DFT-r2SCAN gives CaIn2O4 (space group Pnma) (at 300 K) a lattice thermal conductivity of 3.4 W/(m K), an isotopically pure lattice thermal conductivity of 3.4 W/(m K), a lattice thermal conductivity in 100 nm grains of 2.7 W/(m K), a lattice thermal diffusivity of 1.3 mm²/s, an isochoric heat capacity of 2.69 MJ/(m³ K) and a heat capacity weighted anharmonic linewidth percent of frequency of 3.4.
r2SCAN+rVV10 predicts that ordered In0.75Al0.25Sb (space group I-42m, no. 121) (300 K) has a lattice thermal conductivity of 11 W/(m K), an isotopically pure lattice thermal conductivity of 11 W/(m K), a lattice thermal conductivity in 100 nm grains of 3.8 W/(m K), a lattice thermal diffusivity of 9.4 mm²/s, an isochoric heat capacity of 1.19 MJ/(m³ K) and a heat capacity weighted anharmonic linewidth percent of frequency of 0.81.
r2SCAN+U gives Mn3CrO6 (space group R-3) (at 300 K) a lattice thermal conductivity (a) of 7.3 W/(m K), a lattice thermal conductivity (b) of 7.3 W/(m K) and a lattice thermal conductivity (c) of 7.5 W/(m K).
r2SCAN+U predicts that LaFeTeO6 (space group P-31c, no. 163) (300 K) has a lattice thermal conductivity of 6.0 W/(m K), an isotopically pure lattice thermal conductivity of 6.0 W/(m K), a lattice thermal conductivity in 100 nm grains of 4.4 W/(m K), a lattice thermal diffusivity of 2.6 mm²/s, an isochoric heat capacity of 2.31 MJ/(m³ K) and a heat capacity weighted anharmonic linewidth percent of frequency of 1.5.